With r2SCAN+rVV10, we obtain for Sn₅SbSe₇ in Cmcm an average Bader volume of Sn of 22.4 Å3, an average Bader volume of Sb of 24.9 Å3 and an average Bader volume of Se of 29.9 Å3.

With r2SCAN+rVV10, we obtain for BeYCsTe₃ in Cmcm an average Bader volume of Cs of 39.2 Å3, an average Bader volume of Y of 15.9 Å3, an average Bader volume of Be of 3.6 Å3 and an average Bader volume of Te of 49.7 Å3.

Calculations on VZrKO₅ in C2/c with r²SCAN yield an average Bader volume of K of 18.5 Å3, an average Bader volume of Zr of 10.4 Å3, an average Bader volume of V of 7.6 Å3 and an average Bader volume of O of 16.6 Å3.

With r²SCAN, we obtain for ZnAg₃La₆ in P2₁/m an average Bader volume of La of 28.0 Å3, an average Bader volume of Ag of 32.0 Å3 and an average Bader volume of Zn of 32.4 Å3.